First-principles data

CrPt₂Ni₂ (C2/m, #12) / SevenNet-0 (machine-learned potential) (remark: not the ground state) / lowest optical phonon frequency at Γ (imaginary shown as negative): 100.2 1/cm
Ba₂InO₃F (P4/nmm, #129), (001)-plane biaxial strain: -1% / GGA-PBEsol / lowest optical phonon frequency at Γ (imaginary shown as negative): 40.76 1/cm / average high-frequency dielectric constant: 3.945 / long-wavelength index of refraction (isotropic average): 1.986 / Δn (n_e − n_o): -0.050
ScAg₂Si₂ (I4/mmm, #139) / GGA-PBEsol / lowest optical phonon frequency at Γ (imaginary shown as negative): 82.37 1/cm
ordered Sc₀.₂₅Al₀.₇₅N (Amm2, #38), (010)-plane biaxial strain: +1% / r2SCAN meta-GGA / lowest optical phonon frequency at Γ (imaginary shown as negative): 179.7 1/cm / directionally averaged lattice thermal conductivity κ_L at 300 K: 80.15 W/m-K / direction-averaged lattice contribution to the thermal conductivity at 300 K with every element isotopically pure: 80.21 W/m-K
Sr₃Ca₃Pt₃Ag₂Au (C2, #5), (100)-plane biaxial strain: +1.2% / GGA-PBEsol / lowest optical phonon frequency at Γ (imaginary shown as negative): 50.45 1/cm
Ba₂CaScSb₂ (P-4m2, #115) / GGA-PBEsol / lowest optical phonon frequency at Γ (imaginary shown as negative): 46.26 1/cm
La₃As₂Te (Immm, #71) / r2SCAN meta-GGA / lowest optical phonon frequency at Γ (imaginary shown as negative): 70.35 1/cm
V₆CuPd (Pm-3, #200) / GGA-PBEsol / lowest optical phonon frequency at Γ (imaginary shown as negative): 131.6 1/cm